First-principles data

Ca2LaInO (space group P4/mmm) | r²SCAN | density of states within about 0.4 eV of the Fermi level: 0.234 states/eV per atom | highest zone-centre vibration of the computed cell: 313.1 cm⁻¹
In4Sn4BiSb3 (space group Pm) | GGA-PBEsol | density of states within about 0.4 eV of the Fermi level: 0.431 states/eV per atom | energy relative to the P3m1 order: 0.148 meV/atom
Y2TaPd9 (space group P4/mmm) | TPSS | density of states within about 0.4 eV of the Fermi level: 0.193 states/eV per atom
L12 CrPt3 (space group Pm-3m), Cu substituting for Pt, 1 in 24 | r²SCAN | density of states within about 0.4 eV of the Fermi level: 1.049 states/eV per atom | spin polarisation near the Fermi level: 50.09 % | net spin moment of the cell: 23.19 μB | largest spin moment on one atom: 3.196 μB
Y4BiAsTe2 (space group P2/m), neutral As vacancy, 32-atom cell | MGGAC | density of states within about 0.4 eV of the Fermi level: 0.436 states/eV per atom
ordered Ta0.25Nb0.75C (space group I4/mmm) | HSE | density of states within about 0.4 eV of the Fermi level: 0.275 states/eV per atom | highest zone-centre vibration of the computed cell: 616.0 cm⁻¹
ZrCoGe (space group Pnma), +2% uniaxial strain along [010], other dimensions held | HSE | density of states within about 0.4 eV of the Fermi level: 0.464 states/eV per atom | energy relative to the unstrained cell: 5.193 meV/atom | uniaxial stress, positive in tension: 5.462 GPa
Ru2Al3 (space group I4/mmm), Au substituting for Al (next to 6 Al and 8 Ru), 1 in 15 | r²SCAN+SOC | density of states within about 0.4 eV of the Fermi level: 0.264 states/eV per atom
MgV2O4 (space group Cmcm), no spin | HSE | density of states within about 0.4 eV of the Fermi level: 0.290 states/eV per atom
ordered Hf0.25Zr0.75N (space group P4/mmm), O dopant on a N site (O_N) (next to 6 Zr), 1 of 16 replaced | GGA-PBEsol | density of states within about 0.4 eV of the Fermi level: 0.338 states/eV per atom
Ga6N2P2SbAs (space group P1) | DFT-LDA | density of states within about 0.4 eV of the Fermi level: 0.070 states/eV per atom
ordered Zr0.5Ti1.5VSi3 (space group Pm), neutral N interstitial defect (N_i), simulation box of 24 atoms | HSE | density of states within about 0.4 eV of the Fermi level: 0.451 states/eV per atom